La₂Ni₄ZnSi₃ (#115) by r2SCAN -> energy above the ground-state hull 6 meV/atom, cohesion energy 4.88 eV/atom, DOS(EF) 0.55 per eV per atom, Sommerfeld parameter γ from the bare DOS at EF 13.0 mJ/(mol K²), ρ 6.75 g cm⁻³
Y₈GeTe₃Se₃ (#166) by r²SCAN+rVV10 -> energy above the ground-state hull 64 meV/atom, cohesion energy 5.23 eV/atom, DOS(EF) 0.45 per eV per atom, Sommerfeld parameter γ from the bare DOS at EF 16.1 mJ/(mol K²), ρ 5.64 g cm⁻³, formation energy with SOC -1.594 eV/atom
LiAgBr₃ (#9) by r²SCAN+rVV10 -> energy above the ground-state hull 34 meV/atom, cohesion energy 2.69 eV/atom, DOS(EF) 0.37 per eV per atom, Sommerfeld parameter γ from the bare DOS at EF 4.40 mJ/(mol K²), ρ 4.78 g cm⁻³
SrPd₂GeP (#107) by r2SCAN -> energy above the ground-state hull 15 meV/atom, cohesion energy 4.28 eV/atom, DOS(EF) 0.40 per eV per atom, Sommerfeld parameter γ from the bare DOS at EF 4.75 mJ/(mol K²), ρ 7.17 g cm⁻³
Hf₂CBi₂ (#166) by r²SCAN+rVV10 -> energy above the ground-state hull 0.0 meV/atom, cohesion energy 5.88 eV/atom, DOS(EF) 0.32 per eV per atom, Sommerfeld parameter γ from the bare DOS at EF 3.75 mJ/(mol K²), ρ 11.89 g cm⁻³, formation energy with SOC -0.640 eV/atom
Ag₃Zn₄F₁₂ (#204) by r2SCAN -> energy above the ground-state hull 21 meV/atom, cohesion energy 3.39 eV/atom, DOS(EF) 0.77 per eV per atom, Sommerfeld parameter γ from the bare DOS at EF 34.4 mJ/(mol K²), ρ 5.52 g cm⁻³
Fe₂NiGa inverse Heusler alloy by r2SCAN -> energy above the ground-state hull 28 meV/atom, cohesion energy 4.39 eV/atom, DOS(EF) 0.41 per eV per atom, Sommerfeld parameter γ from the bare DOS at EF 3.88 mJ/(mol K²), ρ 8.52 g cm⁻³
LaNiSi₃ (#107) by r2SCAN -> energy above the ground-state hull 1 meV/atom, cohesion energy 5.18 eV/atom, DOS(EF) 0.21 per eV per atom, Sommerfeld parameter γ from the bare DOS at EF 2.45 mJ/(mol K²), ρ 5.52 g cm⁻³
Ti7Zn (I4/mmm) by r2SCAN -> energy above the ground-state hull 44 meV/atom, cohesion energy 4.31 eV/atom, DOS(EF) 1.12 per eV per atom, Sommerfeld parameter γ from the bare DOS at EF 21.20 mJ/(mol K²), ρ 4.94 g cm⁻³
Sr₂Pd₂Al (#43) by r2SCAN -> energy above the ground-state hull 0.0 meV/atom, cohesion energy 3.76 eV/atom, DOS(EF) 0.54 per eV per atom, Sommerfeld parameter γ from the bare DOS at EF 6.30 mJ/(mol K²), ρ 5.59 g cm⁻³
ZrTa₂Tc₃ (#123) by r2SCAN -> energy above the ground-state hull 0.0 meV/atom, cohesion energy 7.26 eV/atom, DOS(EF) 0.46 per eV per atom, Sommerfeld parameter γ from the bare DOS at EF 6.54 mJ/(mol K²), ρ 12.56 g cm⁻³, formation energy with SOC -0.536 eV/atom
Li₄Pd₃Si (#155) by r2SCAN -> energy above the ground-state hull 0.0 meV/atom, cohesion energy 3.45 eV/atom, DOS(EF) 0.33 per eV per atom, Sommerfeld parameter γ from the bare DOS at EF 6.32 mJ/(mol K²), ρ 5.39 g cm⁻³
CmPt₂Sn (#194) by r2SCAN -> energy above the ground-state hull 8 meV/atom, cohesion energy 5.56 eV/atom, DOS(EF) 0.45 per eV per atom, Sommerfeld parameter γ from the bare DOS at EF 1.26 ×10⁻⁴ k_B/K per atom, ρ 15.04 g cm⁻³, M_tot 0.00 μB per formula unit
MoRh₄Pt₇ (#2) by r2SCAN -> energy above the ground-state hull 43 meV/atom, cohesion energy 5.72 eV/atom, DOS(EF) 1.28 per eV per atom, Sommerfeld parameter γ from the bare DOS at EF 36.2 mJ/(mol K²), ρ 17.59 g cm⁻³, formation energy with SOC -0.127 eV/atom
Fe₃In₂S₂ (#166) by r2SCAN -> energy above the ground-state hull 145 meV/atom, cohesion energy 3.79 eV/atom, DOS(EF) 0.54 per eV per atom, Sommerfeld parameter γ from the bare DOS at EF 8.89 mJ/(mol K²), ρ 6.40 g cm⁻³
Sc₄Mg₃In (#166) by r2SCAN -> energy above the ground-state hull 9 meV/atom, cohesion energy 3.15 eV/atom, DOS(EF) 0.96 per eV per atom, Sommerfeld parameter γ from the bare DOS at EF 18.08 mJ/(mol K²), ρ 3.34 g cm⁻³